First-principles data

USb2O6 (P-3m1, trigonal); MACE-MPA-0 (machine-learned potential); conventional cell volume 121.4 Å³; number of atoms in the cell 9; volume per atom 13.49 Å³
PbZrO4 (Cmmm); r2SCAN+rVV10; conventional cell volume 160.3 Å³; number of formula units Z 2
Cd3SSe2 (Imm2, orthorhombic); DFT-LDA; unit-cell volume (12 atoms) 317.3 Å³
Ba3GeI2 (C2/m, monoclinic); r²SCAN; unit cell volume (Z = 4) 1075 Å³
AuTl5Br8 (I-4, tetragonal); r2SCAN+rVV10; unit-cell volume (28 atoms) 913.9 Å³; volume per atom 32.64 Å³
Al2GaScO6 (R3, rhombohedral); GGA-PBEsol; unit cell volume (hexagonal axes) 287.6 Å³; number of formula units Z 3
PdKS6Br (P312, trigonal); optB88-vdW (remark: doubtful: it relaxed to a cell whose proportions differ from the given one's by over 8%); cell volume (9 atoms) 243.7 Å³; volume per atom 27.08 Å³
SrCaSb4 (P-1); GGA-PBEsol; volume of the conventional unit cell 346.2 Å³; number of atoms in the cell 12; volume per atom 28.85 Å³
MgWN2 (P63/mmc); r²SCAN; cell volume V 77.44 Å³; number of formula units Z 2
NiPt2Fe4 (I4mm, tetragonal); GGA-PBEsol; unit cell volume 171.3 Å³; number of atoms in the cell 14
Zr6C5N (P-31m, trigonal); MACE-MPA-0 (machine-learned potential); unit cell volume (Z = 1) 154.5 Å³
K3SF (Pm-3m); GGA-PBEsol; unit cell volume (5 atoms) 124.8 Å³